r²SCAN+rVV10 gives the (011) surface of Ba3SiO (Imma) (ending in half a plane of Ba over Si, from the bulk band edges) a surface EA of 2.44 eV.
Boltzmann equation in r²SCAN predicts that DyRu2B (Pnma) (temperature: 600) has a mean fractional phonon linewidth at T = 600 K from r²SCAN Boltzmann transport calculations of 1.43 % and a Wigner coherence term as a fraction of the total lattice thermal conductivity at 600 K (r2SCAN, Boltzmann transport) of 4.45 %.
r2SCAN gives ZnAl2Se3S (P1) (at 300 K) a single-grain lattice thermal conductivity κ_l (a axis, 100 nm grain) of 4.2 W m-1 K-1, a κ_L along b in a single 100 nm grain of 4.2 W m-1 K-1 and a lattice thermal conductivity κ_L of an individual 100 nm crystallite along the c axis of 4.8 W m-1 K-1.
r²SCAN+rVV10 predicts that Fr2AgAmI6 (Fm-3m) has a formation enthalpy of -1.31 eV/atom.
HSE06 gives Mn substituting for Ga or In at the In0.5Ga0.5As/InP(001) interface (1.43×10¹⁴ per cm²) an energy for In-site substitution in the InP interior with respect to the main interfacial site of 0.10 eV, a relative energy E_rel at the indium site in the 1st atomic plane of InP (main interface site taken as zero) of 0.01 eV, an energy for Ga-site substitution in the second In0.5Ga0.5As atomic layer with respect to the main interfacial site of 0.00 eV and an energy for Ga-site substitution in the In0.5Ga0.5As interior with respect to the main interfacial site of -0.05 eV.
r²SCAN+rVV10 gives C14H12ClNO (Pc) a ratio of bulk modulus to shear modulus of 1.83, a P-wave velocity V_P of 3.83 km/s, a transverse acoustic velocity of 2.15 km/s, an average elastic wave velocity v_m of 2.40 km/s, a Debye temperature of 336 K and a κ_ph,min of 1.0 W m-1 K-1.
RPBE predicts that the (110) face of Cd2Sn2Sb3As (C2) has a H adsorption energy (RPBE) of 0.30 eV, a ΔE_ads(OH) at the RPBE level of 0.18 eV and a RPBE adsorption energy of H relative to that of OH of 0.12 eV.
r2SCAN gives Ti2TaPb (P4/mmm) a 3d-projected local density of states at the Fermi level per eV per titanium atom of 0.80, a 5d-projected local density of states at the Fermi level per eV per tantalum atom of 0.52, a 6s-projected local density of states at the Fermi level per eV per lead atom of 0.010 and a 6p-projected local density of states at the Fermi level per eV per lead atom of 0.19.
HSE06 gives LiLuS2 (P-3m1) a ρ_calc of 5.161 g/cc, an average nearest-neighbour interatomic distance of 2.695 Å, a unit-cell parameter a of 3.783 Å, a lattice parameter c of 6.387 Å and a mean Lu-site bond distance (CN = 6) of 2.685 Å.
r2SCAN gives AgCu3In4Te8 (P1) a binding energy E_b of the Frohlich hole polaron of 5 meV and a Fröhlich polaron binding energy E_p (electron) of 2 meV.
HSE06 gives MgHg2Cd2Se5 (I-4m2) a theoretical minimum vertical gap between the valence and conduction bands of 0.97 eV.
r2SCAN gives TiV2Ir9 (P4/mmm) a rigidity modulus of 220 GPa, an elastic modulus (E) of 542 GPa, a Poisson ratio (ν) of 0.23, a ρ_calc of 18.6 g/cc, a K of 338 GPa and an A^U of 0.39.
r2SCAN gives Pd2PtGe (P4/mmm) a density of states at the Fermi level of 0.25 per eV per atom.
r²SCAN with HSE06 band edges predicts that In vacancy in luzonite-type InGa3P4 (P-43m) (remark: further charges may be stable) has an E_ZPL (hole capture, initial charge -3) of 1.15 eV, a reorganisation energy λ for hole capture by a centre of charge -3 of 0.16 eV, a ⟨ħω⟩ (h⁺ capture, initial q = -3) of 24 meV, a lower limit on the Huang–Rhys factor for hole capture by a center of charge -3 of 6.6, a classical barrier for nonradiative hole capture in charge state -3 of 1.56 eV and a luminescence band maximum for radiative capture of a hole by the defect with charge -3 of 0.99 eV.
r2SCAN predicts that a neutral vacant O site (Va_O) in AgNiPd2O6 (Cmmm) (O-rich) has a formation energy of 1.63 eV.
PBEsol gives Li2HfP2 (P-3m1) a N(E) within ~0.2 eV of E_F of 0.101 states/eV per atom, a Hill shear modulus of 52.02 GPa, a Hill-averaged Young's modulus of 125.3 GPa, a C11 of 149.0 GPa, a C12 of 40.26 GPa and a C13 of 37.07 GPa.
r²SCAN with spin–orbit coupling gives MgCdSnF6 (P312) a SOC-induced valence-band spin splitting of 1 meV, a magnitude of the conduction-band spin splitting of 0.00 meV and a conduction-band spin-splitting coefficient α of 0.06 eV Å.
r2SCAN gives molybdenum trioxide (P6/mmm) a minimum optical phonon frequency ω_min at the Γ point (imaginary modes negative) of -427.5 cm⁻¹.
r²SCAN+rVV10 with HSE06 band edges predicts that the Li(110)/Sr3SiO(100) interface (remark: this method failed a lab check: a barrier's change between two metals on one substrate) has an n-type SBH of 0.677 eV and a p-type SBH of 0.00636 eV.
r²SCAN with spin–orbit coupling gives CuHg2AlS4 (I-4) (remark: The undoped crystal's own electrons and holes change the coefficient by 10 μV/K or more up to 10¹⁹ per cm³ at 600 K and up to 10²⁰ at 900 K, and the second set's often at heavier doping and lower temperature too. Those values, of which some even have their sign reversed, hang on the gap, and on giving electrons and holes the same relaxation time. r2SCAN usually makes a gap too narrow. HSE06 gives these bands a gap of 1.33 eV) a Seebeck tensor component S_aa at 300 K without doping of -668 uV/K, a Seebeck tensor component S_aa at 600 K without doping of -321 uV/K, a Seebeck tensor component S_aa at 900 K without doping of -215 uV/K, a Seebeck coefficient along c at zero doping and T = 300 K of -658 uV/K, a Seebeck coefficient along c at zero doping and T = 600 K of -310 uV/K and a Seebeck coefficient along c at zero doping and T = 900 K of -209 uV/K.
r²SCAN+rVV10 gives glassy Al18.6Ti17.9O63.6 (remark: a learned potential made the glass) a density d of 3.58 g/cc.
HSE06 with spin–orbit coupling predicts that Y2GeTaN5 (Cmc21) has a S (undoped, 600 K) of -388 uV/K and a S (undoped, 900 K) of -315 uV/K.
r2SCAN predicts that Y3IrGa3Sn2 (P-62m) has a λ_dip (reflectance) of 420 nm and a reflectance R(λ_dip) of 49 %.
r²SCAN+rVV10 predicts that Bi8Te3 (R-3m) has a tellurium 5p occupation number per atom of 4.3 and a barycentre of the filled part of the Te 5p band referenced to the Fermi energy of -3.19 eV.
evGW@r²SCAN predicts that Sc2GaAl2N5 (R3m) (on the lattice of Sc2InAl2N5) has a theoretical lowest direct bandgap of 3.284 eV.
r²SCAN+U gives nickel antimonate (P42/mnm) (at 300 K) a lattice thermal conductivity of 30 W m-1 K-1, a lattice thermal conductivity without isotope scattering of 31 W m-1 K-1, a lattice thermal conductivity of a polycrystal with 100 nm grains of 15 W m-1 K-1, a lattice heat diffusivity of 11 mm²/s, a C_V per unit volume of 2.69 MJ/(m³ K) and a heat-capacity-weighted anharmonic linewidth-to-frequency ratio in percent of 0.77.
PBEsol predicts that Ge5Si2 (R3m) (remark: doubtful) has an effective mass of electrons of 0.04 m_e.
r2SCAN gives CrFeRh2 (Pmmm) an average volume per atom of 13.2 Å³ per atom.
r2SCAN gives ScSi2O6 (P-1) a formation enthalpy of -3.08 eV/atom.
r²SCAN+rVV10 predicts that Ag3AsSe4 (P-43m) has a 11 component of the elastic stiffness tensor in Voigt notation of 61.1 GPa, a 12 component of the elastic stiffness tensor in Voigt notation of 51.3 GPa and a 44 component of the elastic stiffness tensor in Voigt notation of 14.5 GPa.
r2SCAN gives Ti3RuPd4 (P4/mmm) a spectral reflectance R(λ) at 450 nm of 56 %, a spectral reflectance R(λ) at 550 nm of 52 %, a spectral reflectance R(λ) at 633 nm of 52 % and a spectral reflectance R(λ) at 650 nm of 52 %.
r2SCAN gives BaCa4Pd5 (P4/mmm) (remark: metallic, and in good metals electrons carry most of the heat) a ratio of bulk modulus to shear modulus of 2.58, a P-wave velocity V_P of 3.75 km/s, a transverse acoustic velocity of 1.90 km/s, an average elastic wave velocity v_m of 2.12 km/s, a Debye temperature of 223 K and a κ_ph,min of 0.52 W m-1 K-1.